DFT results

r2SCAN+D4 gives tetradymite-type Sb$_{2}$Te$_{2}$Se a unit cell volume (hexagonal axes) of 469.5 Å³ and a number of formula units Z of 3. OFR2 predicts that FeSi-type PdGa has a volume of the conventional unit cell of 116.5 Å³ and a number of formula units Z of 4. DFT (PBEsol) gives Y$_{5}$FeTe$_{4}$ (#87) a unit cell volume (Z = 2) of 543.4 Å³. DFT (r2SCAN) gives Ge2SSe3 (C2) a volume of the unit cell of 651.4 Å³ and a number of formula units Z of 4. hybrid DFT (HSE06) gives In$_{3}$GaSbAs$_{3}$ (#160) a conventional cell volume (hexagonal axes) of 686.5 Å³ and a number of formula units Z of 3. CHGNet 0.3.0 (machine-learned potential) gives breithauptite (NiSb) (#194) a unit-cell volume of 70.35 Å³ and a number of formula units Z of 2. MACE-MPA-0 (machine-learned potential) gives W$_{2}$MoS$_{6}$O$_{3}$ (#65) a unit-cell volume of 553.4 Å³ and a number of formula units Z of 2. PET-OMAD-S (machine-learned potential) gives Y$_{5}$PdCu$_{4}$ (#123) a unit cell volume of 202.2 Å³ and a number of atoms in the cell of 10. PET-MAD-S 1.6 (machine-learned potential) gives CuZn$_{8}$ (#139) a unit cell volume of 248.1 Å³, a number of atoms in the cell of 18 and a volume per atom of 13.78 Å³. DFT (PBEsol) predicts that Al$_{4}$Sb$_{3}$P (#215) has a volume of the unit cell of 213.6 Å³ and a number of formula units Z of 1. DFT (PBEsol) gives Al3B2As4Sb (R3m) a cell volume V (hexagonal axes, Z = 3) of 603.2 Å³. r2SCAN+rVV10 predicts that Ni$_{2}$Ge$_{3}$O$_{8}$ (#12) has a cell volume V of 261.3 Å³ and a number of formula units Z of 2.